Computed values

## tetragonal KLiSe (space group P4/nmm, No. 129)
r2SCAN results
net magnetic moment: 0.00 μB/atom

## monoclinic manganese chromate (MnCrO4) (space group P21/c, No. 14)
r²SCAN+U results
net magnetic moment: 0.83 μB/atom
measured: Mn0.5Cr0.5O2 (alloy, orthorhombically distorted rutile, CaCl2 type, Pnnm): saturation moment per atom 0.107 μB

## tetragonal AcSnO2Br (space group I4mm, No. 107)
r2SCAN results
net magnetic moment: 0.00 μB/atom

## rhombohedral Mn3Cr3Se8 (space group R-3m, No. 166)
r²SCAN+rVV10 results
net magnetic moment: 1.64 μB/atom

## LiGa2Br6Cl (space group P21)
r²SCAN+rVV10 results
net magnetic moment: 0.00 μB/atom

## rhombohedral ordered Mg0.5Cd1.5F3 (space group R32, No. 155)
r²SCAN+rVV10 results
net magnetic moment: 0.00 μB/atom

## CuCo3O4 (space group Cmce)
r²SCAN+U results
net magnetic moment: 0.00 μB/atom

## hexagonal ZrPtP (space group P-6m2, No. 187)
PBEsol results
net magnetic moment: 0.00 μB/atom

## InI3 (space group R-3)
r²SCAN+rVV10 results
net magnetic moment: 0.00 μB/atom

## tetragonal Rb2MgNiF6 (space group P4/mmm, No. 123)
r²SCAN+U results
net magnetic moment: 0.00 μB/atom

## cubic Cs2Po (space group Fm-3m, No. 225)
r2SCAN results
net magnetic moment: 0.00 μB/atom

## trigonal strontium metaniobate (SrNb2O6) (space group P-3, No. 147)
r2SCAN results
net magnetic moment: 0.00 μB/atom

## ThPoTe3 (space group P4/nmm)
rev-vdW-DF2 results
net magnetic moment: 0.00 μB/atom

## cubic K3AgO (space group Pm-3m, No. 221)
HSE06 results
net magnetic moment: 0.00 μB/atom

## cubic CsKO (space group F-43m, No. 216)
r²SCAN+rVV10 results
net magnetic moment: 0.00 μB/atom

## TiVO4 (space group Cmc21)
r²SCAN+rVV10 results
remark: the magnetic order is undecided
net magnetic moment: 0.17 μB/atom

## orthorhombic Na4Mg5Se5Cl4 (space group Pmmn, No. 59)
r2SCAN results
net magnetic moment: 0.00 μB/atom

## cubic Li2TlPb (space group Fm-3m, No. 225)
r2SCAN results
net magnetic moment: 0.00 μB/atom

## rhombohedral NaFeS2 (space group R-3m, No. 166)
r2SCAN results
net magnetic moment: 0.00 μB/atom

## Ag2ZnSiS4 (space group Pc)
r2SCAN results
net magnetic moment: 0.00 μB/atom

## tetragonal Mn2Co4BeSi (space group P4/mmm, No. 123)
PBE results
net magnetic moment: 1.00 μB/atom

## trigonal Ag2PtBr6 (space group P-3, No. 147)
r²SCAN+rVV10 results
net magnetic moment: 0.00 μB/atom

## tetragonal Ti3Co5B2 (space group P4/mbm, No. 127)
PBE results
net magnetic moment: 0.00 μB/atom

## tetragonal KBaPd4Bi4 (space group P4mm, No. 99)
r2SCAN results
net magnetic moment: 0.00 μB/atom

## tetragonal RbSc2Cl2F5 (space group I4/mmm, No. 139)
r²SCAN+rVV10 results
net magnetic moment: 0.00 μB/atom

## monoclinic NaMnTiTe4 (space group Pm, No. 6)
r2SCAN results
remark: the magnetic order is undecided
net magnetic moment: 0.59 μB/atom

## Zr(SCN)2S (space group C2/m)
r²SCAN+rVV10 results
net magnetic moment: 0.00 μB/atom

## orthorhombic U2BN (space group Cmcm, No. 63)
r2SCAN results
net magnetic moment: 0.00 μB/atom

## cubic Ba3SbBr3 (space group Pm-3m, No. 221)
r²SCAN+rVV10 results
net magnetic moment: 0.00 μB/atom

## Li4HgS3 (space group P4/mmm)
r2SCAN results
net magnetic moment: 0.00 μB/atom

## hexagonal Er3Si5 (space group P-62m, No. 189)
r2SCAN results
remark: 4f moments left out
net magnetic moment: 0.00 μB/atom

## orthorhombic MgIrGa (space group Pnma, No. 62)
r2SCAN results
net magnetic moment: 0.00 μB/atom